Computed values

Within r²SCAN, the Mg-Pd-Au compound MgPd6Au2 in C2/m, #12 is found to have a computed band gap with SOC of 0.00 eV.
Within r²SCAN, VB on InAlAs2(001) is found to have an interfacial energy of 2.17 J m⁻².
Within r²SCAN+U, BaFe4Ti2O11 in C2/c is found to have a mean atoms-in-molecules (AIM) charge on Ba of 1.60 e, a mean atoms-in-molecules (AIM) charge on Fe of 1.92 e, a mean atoms-in-molecules (AIM) charge on Ti of 2.33 e and a mean atoms-in-molecules (AIM) charge on O of -1.27 e.
Within r²SCAN, the La-Fe-Bi compound La3FeBi in R3m, #160 (-1% isotropic strain within the (0001) plane) is found to have an ε⊥ (normal to the (0001) plane) of 0.620 %.
Within r²SCAN+rVV10, cesium rubidium cerium bromide (CsRbCeBr6) in P-31c, #163 is found to have an unsigned quadrupole coupling constant (QCC) of Rb of 5.96 MHz, a highest NQR transition frequency for Rb of 2.98 MHz, a cerium electric field gradient (Vzz) of 1.27 ×10²¹ V/m², a η of the EFG at Ce of 0.00, a bromine electric field gradient (Vzz) of 8.71 ×10²¹ V/m² and a η of the EFG at Br of 0.16.
Li2Sr4Al2Ta2ON8 in P21/c, #14 was studied in r²SCAN, where its V/N equals 14.8 Å^3/atom.
Ag4SiP8 in I41/a, #88 was studied in r²SCAN, where its elastic stiffness C11 equals 112 GPa, its elastic stiffness C12 equals 54.0 GPa, its elastic stiffness C13 equals 66.0 GPa, its elastic stiffness C33 equals 139 GPa, its elastic stiffness C44 equals 50.5 GPa and its elastic stiffness C66 equals 48.0 GPa.
Tl3PO4 in P63 (gap: HSE06, wavelength: 193, period: 100, width: 30, height: 150) was studied in r²SCAN with the gap of HSE06, with independent particles, where its refractive index n of the film at 193 nm equals 1.85 and its extinction coefficient κ of the film at a wavelength of 193 nm equals 1.32.
Within r²SCAN, K2B4O5(OH)4 in Pbcn is found to have a potassium electric field gradient (Vzz) of 1.62 ×10²¹ V/m², a η of the EFG at K of 0.59, an unsigned quadrupole coupling constant (QCC) of K of 2.36 MHz and a highest NQR transition frequency for K of 1.25 MHz.
In3GeO6 in Cmc21, #36 was studied in r²SCAN + SOC (remark: The undoped crystal's own electrons and holes change the coefficient by 10 μV/K or more up to 10²¹ per cm³ at 300 K, up to 10²¹ at 600 K and up to 10²¹ at 900 K, and the second set's often at heavier doping and lower temperature too. Those values, of which some even have their sign reversed, hang on the overlap, and on giving electrons and holes the same relaxation time. r2SCAN can close a real gap. HSE06 gives these bands no gap), where its relaxation-time-normalized electrical conductivity of the undoped crystal parallel to the c axis at 300 K equals 240 ×10¹⁸ per Ω m s, its relaxation-time-normalized electrical conductivity of the undoped crystal parallel to the c axis at 600 K equals 240 ×10¹⁸ per Ω m s and its relaxation-time-normalized electrical conductivity of the undoped crystal parallel to the c axis at 900 K equals 240 ×10¹⁸ per Ω m s.
PbLaO2(NO3) in Cm was studied in r²SCAN+rVV10, where its convex hull distance ΔE_hull equals 63 meV atom⁻¹, its atomization energy per atom equals 5.00 eV/atom, its calculated density equals 6.14 g/cc and its formation energy with SOC equals -1.669 eV/atom.
A Rh dopant on a Gd site (Rh_Gd) (site 1 of 2) in C-type Gd2O3 (1-in-16 replacement) was studied in PBEsol, where its total magnetic moment per cell equals 105 μ_B and its maximum local spin moment equals 6.847 μ_B.
CaF2(111) on top of CaSb2O6(11-20) was studied in r²SCAN+rVV10, where its interfacial work of separation equals 1.27 J m⁻², its shortest nearest-neighbor distance across the interface equals 2.00 Å and its interface dipole equals -1.52 eV.
the Ir-Pt compound IrPt5 in C2/m, #12 was studied in RPA@r²SCAN, where its enthalpy of formation equals 0.03 eV/atom.
Within r²SCAN+rVV10, HfSiTe4 in Cmc21 is found to have a convex hull distance ΔE_hull of 31 meV atom⁻¹, an atomization energy per atom of 4.09 eV/atom, a calculated density of 6.84 g/cc and a formation energy with SOC of -0.492 eV/atom.
gold nickel oxide (AuNiO2) in R-3m, #166 was studied in PBEsol+SOC, where its computed E_gap equals 0.00 eV.